{"compound": "rhombohedral ordered ScGa0.5Al0.5S3", "space_group": "#160", "method": "HSE06+D3", "calculated band gap [eV]": 2.6}
{"compound": "Fe6ZnGe", "space_group": "P4/mmm", "system": "+1.6% biaxial strain in the (001) plane, other dimensions held", "method": "OFR2", "calculated band gap [eV]": 0.0}
{"compound": "tetragonal GdMnFeSi2", "space_group": "#119", "method": "HSE", "calculated band gap [eV]": 0.0}
{"compound": "trigonal Ti4PtS5Se5", "space_group": "#156", "method": "r²SCAN", "calculated band gap [eV]": 0.0}
{"compound": "cubic ordered Sn0.125Si0.875", "space_group": "#215", "method": "r²SCAN", "calculated band gap [eV]": 0.4}
{"compound": "trigonal Ta4Cr2C3", "space_group": "#156", "method": "HSE", "calculated band gap [eV]": 0.0}
{"compound": "monoclinic Y4RhCl5", "space_group": "#12", "method": "HSE", "calculated band gap [eV]": 0.0}
{"compound": "cubic Pd2LiSn", "space_group": "#225", "method": "HSE", "calculated band gap [eV]": 0.0}
{"compound": "monoclinic Sr2N2Cl", "space_group": "#15", "method": "r2SCAN+rVV10", "calculated band gap [eV]": 0.0}
{"compound": "tetragonal Rb2BaPuF8", "space_group": "#119", "method": "HSE", "calculated band gap [eV]": 3.9}
{"compound": "orthorhombic Ni5Au3", "space_group": "#65", "method": "HSE", "remark": "doubtful: the cell isn't fully relaxed", "calculated band gap [eV]": 0.0}
{"compound": "Ca2Ga2GeO7", "space_group": "P21", "method": "r²SCAN", "calculated band gap [eV]": 3.9}
{"compound": "triclinic Hf15OsO32", "space_group": "#1", "method": "r²SCAN", "calculated band gap [eV]": 1.3}
{"compound": "cubic Tm2Sn2O7", "space_group": "#227", "method": "HSE", "remark": "4f levels left out", "calculated band gap [eV]": 4.5}
{"compound": "rhombohedral Li4HoSc3Se8", "space_group": "#166", "method": "HSE", "remark": "4f levels left out", "calculated band gap [eV]": 2.1}
{"compound": "monoclinic PrCuSe2", "space_group": "#14", "method": "HSE", "remark": "4f levels left out", "calculated band gap [eV]": 1.6}
{"compound": "SnSb2Te4", "space_group": "R-3m", "system": "at 1.5 GPa", "method": "HSE", "calculated band gap [eV]": 0.3}
{"compound": "orthorhombic Na2AgAs", "space_group": "#63", "system": "at the lattice parameters of Na2AgSb", "method": "r²SCAN", "calculated band gap [eV]": 0.9}
{"compound": "orthorhombic Ca3InN3", "space_group": "#63", "system": "(001) slab, 7.5 Å thin film", "method": "GGA-PBEsol", "calculated band gap [eV]": 0.4}
{"compound": "MnNpI6", "space_group": "P-31m", "method": "r2SCAN+U+rVV10", "calculated band gap [eV]": 1.1}
{"compound": "cubic TiPtAuAl", "space_group": "#216", "method": "HSE", "calculated band gap [eV]": 0.0}
{"compound": "rhombohedral β-CuSCN", "method": "HSE", "calculated band gap [eV]": 3.4, "experiment": "optical gap 3.6 eV (β, p-type, absorption edge at 345 nm, diffuse reflectance)"}
{"compound": "monoclinic Pt2NiCu3", "space_group": "#12", "method": "HSE", "calculated band gap [eV]": 0.0}
{"compound": "Au2CdSiSe3Te", "space_group": "Cm", "method": "r²SCAN", "calculated band gap [eV]": 0.4}